Within SCAN+rVV10, Au2Sn (space group P4/nmm) is found to have a unit-cell volume of 119.3 Å³ and a number of atoms in the cell of 6. Within r2SCAN+rVV10, trigonal CaPaUS6 (space group P-31c) is found to have a unit-cell volume (18 atoms) of 480.1 Å³. Within r2SCAN+rVV10, monoclinic CsSi (cesium monosilicide) (space group C2/c) is found to have a cell volume of 1226 Å³ and a number of atoms in the cell of 32. Within r2SCAN, tetragonal Ba2HfO4 (space group I4/mmm) is found to have a volume of the unit cell of 234.1 Å³, a number of atoms in the cell of 14 and a volume per atom of 16.72 Å³. Within EAM (force field), dhcp Al (space group P63/mmc) is found to have a unit cell volume (4 atoms) of 66.87 Å³. Within r2SCAN+rVV10, TaMoRh8 (space group Cmmm) is found to have a cell volume V of 283.0 Å³ and a number of formula units Z of 2. Within LDA, MnGa4 (space group Im-3m) is found to have a unit-cell volume of 161.9 Å³ and a number of formula units Z of 2. Within r2SCAN, rhombohedral Li2MnTeO6 (space group R-3) is found to have a cell volume V (hexagonal axes, Z = 6) of 620.4 Å³. Within MACE-MPA-0 (machine-learned potential), hexagonal BaSn5 (space group P6/mmm) is found to have a volume of the conventional unit cell of 182.1 Å³, a number of atoms in the cell of 6 and a volume per atom of 30.34 Å³. Within PBEsol, tetragonal NaAlTe2 (space group I-42d) is found to have a unit-cell volume (16 atoms) of 527.8 Å³. Within PBEsol, In4BiSb3S8 (space group R-3m) is found to have a cell volume V (hexagonal axes) of 1174 Å³ and a number of formula units Z of 3. Within PBE, Pb2LaTaO6 (space group C2/m) is found to have a volume of the unit cell of 318.6 Å³, a number of formula units Z of 2 and a volume per atom of 15.93 Å³. Within PBEsol, monoclinic InGaAl4P2Bi4 (space group Cm) is found to have a unit cell volume of 681.3 Å³ and a number of atoms in the cell of 24. trigonal Ag3Bi2PS6 (space group P-3m1) was studied in PET-OMat-S (machine-learned potential), where its volume of the unit cell equals 251.7 Å³ and its number of atoms in the cell equals 12. inverse Heusler Fe2CoSi was studied in r2SCAN, where its volume of the conventional unit cell (Z = 4) equals 172.5 Å³. rhombohedral MoAl5 (space group R32) was studied in PBEsol, where its conventional cell volume (hexagonal axes, 18 atoms) equals 272.9 Å³. Within r2SCAN+U, Mg14FeSnSi8O32 (space group P-1) is found to have a unit cell volume of 597.0 Å³, a number of formula units Z of 1 and a volume per atom of 10.66 Å³. Within r2SCAN, orthorhombic Sn3SSe2 (space group Immm) is found to have a cell volume V (Z = 2) of 316.5 Å³. Within r2SCAN, triclinic BiTiNbO6 (space group P1) is found to have a unit cell volume of 241.9 Å³ and a number of formula units Z of 2. Within r2SCAN, Hf2Co4Ga3 (space group C2/m) is found to have a unit-cell volume (Z = 2) of 252.2 Å³. Within LDA, rocksalt silicon carbide (space group Fm-3m) is found to have a unit cell volume of 63.88 Å³ and a number of atoms in the cell of 8. Within BEEF-vdW, SrMgRh2Ge2 (space group P-3m1) is found to have a unit cell volume (Z = 1) of 120.4 Å³. Within PBEsol, orthorhombic HfZrTi2Se8 (space group Pmm2) is found to have a unit cell volume of 297.3 Å³, a number of atoms in the cell of 12 and a volume per atom of 24.77 Å³. tetragonal LaMgPd5P2 (space group P4/mmm) was studied in r2SCAN, where its volume of the conventional unit cell equals 148.0 Å³, its number of formula units Z equals 1 and its volume per atom equals 16.45 Å³. orthorhombic Nb2WVO8 (space group Cmmm) was studied in r2SCAN+D3(BJ) (remark: not the ground state), where its conventional cell volume (24 atoms) equals 269.2 Å³. Within MACE-MPA-0+D3(BJ) (machine-learned potential), rhombohedral Pb2Cd2S3Se (space group R3m) is found to have a cell volume V (hexagonal axes) of 561.8 Å³ and a number of atoms in the cell of 24. Within optB86b-vdW, tetragonal TiPd2Sn (space group P4/mmm) is found to have a volume of the unit cell of 68.01 Å³ and a number of formula units Z of 1. Within r2SCAN+rVV10, monoclinic VNi (space group P2_1/m) is found to have a unit cell volume of 46.16 Å³ and a number of atoms in the cell of 4. Within r2SCANh, orthorhombic PtGeSe (space group Pca2_1) is found to have a volume of the unit cell (Z = 4) of 220.4 Å³. rhombohedral ScAlN2 (space group R-3m) was studied in r2SCAN, where its unit cell volume (hexagonal axes) equals 236.4 Å³, its number of formula units Z equals 6 and its volume per atom equals 9.850 Å³. AlV4S8 (space group F-43m) was studied in PBE, where its unit cell volume equals 917.3 Å³ and its number of atoms in the cell equals 52. Within GFN1-xTB (tight binding), Ga3ScO6 (space group Cm) is found to have a unit cell volume (20 atoms) of 215.3 Å³ and a volume per atom of 10.76 Å³.